1. NaTlO (sodium thallium oxide) (P4/nmm, no. 129): HSE06 hybrid DFT magnetic moment per formula unit 0.00 μB
2. Li₄Ca₃F₁₀ (lithium calcium fluoride) (Immm, no. 71): r2SCAN meta-GGA magnetic moment per formula unit 0.00 μB
3. Sr3Bi2V3O14 (P-1): r2SCAN meta-GGA magnetic moment per formula unit 0.00 μB
4. BaMn₃SnO₉ (barium manganese tin oxide) (P6̄c2, no. 188): r2SCAN meta-GGA (remark: another spin order may be lower) magnetic moment per formula unit 9.00 μB